Simulation summary

r2SCAN+rVV10 run on C₂H₆ClCuN₇ in No. 14 finished: first-order pressure coefficient of the electronic gap = -5.9 meV/GPa, computed band gap volume deformation potential = 0.10 eV, computed direct band gap deformation potential ∂E_g,dir/∂ln V = 0.10 eV, d ln M/d ln V = 0.06, bulk modulus −V(∂P/∂V) = 16.3 GPa
DFT (PBEsol) run on ordered Ba₀.₅Sr₁.₅CoPdN in No. 69, under biaxial strain of +0.5% in the (010) plane finished: lowest zone-centre optic mode frequency (negative when imaginary) = -34.33 cm⁻¹